DFT results

At the DFT (r2SCAN) level, Zn2AlCr3S8 (R-3m) (at 600 K) shows a single-grain lattice thermal conductivity κl (a axis, 100 nm grain) of 4.8 W/(m·K), a grain-interior phonon thermal conductivity parallel to b at 100 nm grain size of 4.8 W/(m·K) and a lattice thermal conductivity along the c axis within a single 100 nm grain of 4.3 W/(m·K).
According to r²SCAN with HSE06 band edges, GdB2 on top of α-Ga2O3(11-20) (remark: this method failed its lab check; 4f levels left out) has an Ec − EF at the interface of -0.02 eV and an EF − Ev at the interface of 4.64 eV.